Simulation summary

formula, space group, system, observed, theory, remark, result
cubic CuFeCr4Se8, F-43m, -, -, r2SCAN shifted to the HSE06 gap, -, refractive index extrapolated to infinite wavelength 3.69; high-frequency dielectric constant 13.6; index of refraction n for 589 nm light 2.06; direct absorption edge (α = 1 μm⁻¹) 1.22 eV; calculated excess of the optical onset over the energy gap 0.64 eV; direct absorption edge (α = 10 μm⁻¹) 1.34 eV
monoclinic CsMoBr6, C2/c, -, -, r2SCAN+U+rVV10 shifted to the HSE06 gap, -, refractive index at 589 nm for light polarized at 14° to a 1.20; refractive index for 589 nm light polarised parallel to the b-axis 1.40; principal index of refraction at λ = 589 nm with vibration direction 25° from c 2.10
orthorhombic CoAuSnSe3, Cmcm, -, -, DFT (r2SCAN), -, density 7.79 g/cm^3
monoclinic KVTeO5, P21/c, -, -, DFT (r2SCAN), -, electron band mass 4.80 m_0
Co2PtCu4Al3, P3m1, -, -, DFT (PBEsol), -, electronic density of states near the Fermi level (within about 0.4 eV) 0.810 states/eV per atom; spin polarization P close to the Fermi level -22.95 %; largest on-site spin moment 1.076 Bohr magnetons
rhombohedral Ag7SnSe6, R3, -, -, DFT (r2SCAN), -, Ag-4d N(EF) per eV per Ag atom 0.29; Sn-5s N(EF) per eV per Sn atom 0.024; Sn-5p N(EF) per eV per Sn atom 0.065; Se-4p N(EF) per eV per Se atom 1.17
SrIn2SnO6, R-3, at 600 K, -, DFT (r2SCAN), -, median group speed of heat-carrying modes in the direction of poorest heat conduction 1.8 km/s; median relaxation time of heat-carrying phonons along the lowest-κ direction 8.1 ps
Ac6TcO12, R-3, -, -, hybrid DFT (HSE06), -, "calculated smallest direct band-gap energy Eg,dir 1.62 eV"
tetragonal Cu2MgO4, I41/a, O_i, -, hybrid DFT (HSE06), -, (+2/+1) thermodynamic transition level above the valence band edge 0.05 eV; (+2/+1) thermodynamic transition level below the conduction band edge 2.06 eV; (+1/0) thermodynamic transition level above the valence band edge 0.70 eV; (+1/0) thermodynamic transition level below the conduction band edge 1.42 eV
trigonal KIrAu3C6N6, P312, -, -, DFT (LDA), doubtful: it includes the strain energy of another functional's geometry, enthalpy of formation 0.3 eV atom⁻¹
cubic ZrO2, Fm-3m, -, ZrO2 (phase not stated): cohesive energy 7.573 eV per atom (heats of formation), diffusion Monte Carlo on cohesion (with LDA's fixed nodes), -, atomisation energy per atom calculated with diffusion QMC 7.52 eV atom⁻¹
trigonal BaMnWO6, P312, +1% uniaxial strain along [11-20], -, CHGNet 0.3.0 (machine-learned potential), -, cell volume per atom 15 Å³/atom
ZnTe, F-43m, -, bulk modulus 50.9 GPa, MS2, -, bulk modulus B 50 GPa
rhombohedral Zn4SeS3, R3m, "Se_S, site 3a at 0 0 0.06, in the growth that favours it most", -, r2SCAN with HSE06 band edges, -, defect formation energy at the valence band maximum (q = 0) 0.02 eV
tetragonal AgB2O4, I-42d, -, -, hybrid DFT (HSE06), -, "calculated smallest direct band-gap energy Eg,dir 2.02 eV"
chalcopyrite ZnSnAs2, I-42d, -, -, PET-OMat-S+D3(BJ) (machine-learned potential), -, lowest ω_opt(Γ) (< 0 if imaginary) 52.31 cm⁻¹
monoclinic NaCoH2BP2O9, P21/c, -, -, r2SCAN+U, -, cobalt 3d occupation number per atom 7.2; Co 3d-band center vs. VBM (occupied states) -2.18 eV; hydrogen 1s occupation number per atom 0.4; H 1s-band center vs. VBM (occupied states) -8.07 eV; boron 2p occupation number per atom 1.1; B 2p-band center vs. VBM (occupied states) -7.43 eV
MgSe2, Pnnm, "(001) surface, ending in half a plane of MgSe2 over MgSe2, from the bulk band edges", -, hybrid DFT (HSE06), -, E_vac − E_CBM 3.8 eV
triclinic Bi3InTa4O16, P1, mobile holes (h⁺), -, HSE06 with spin–orbit coupling, -, highest power factor normalised by the relaxation time at 300 K 8.1 ×10¹⁰ W/(m K² s); highest power factor normalised by the relaxation time at 600 K 9.9 ×10¹⁰ W/(m K² s); highest power factor normalised by the relaxation time at 900 K 8.8 ×10¹⁰ W/(m K² s)
BaLu2PdO5, P4/mbm, -, -, DFT (r2SCAN), -, directional harmonic mean hole mass ⟨1/mh*⟩⁻¹ 2.117 m_0; median optical transition energy 7.911 eV
monoclinic CuZnAs2O7, P21/c, -, -, DFT (r2SCAN), -, "calculated smallest direct band-gap energy Eg,dir 1.70 eV"
rhombohedral CaNiSc4O8, R3m, -, -, r2SCAN+U, -, separation of the two highest valence bands in the VBM spin channel 0.00 eV
AgPdGaO4, Imma, -, -, hybrid DFT (HSE06), -, "calculated smallest direct band-gap energy Eg,dir 1.56 eV; bandgap calculated with spin–orbit coupling (SOC) 1.24 eV"
tetragonal Fe3RuAl4, P4/mmm, -, -, DFT (r2SCAN), -, cell volume per atom 13 Å³/atom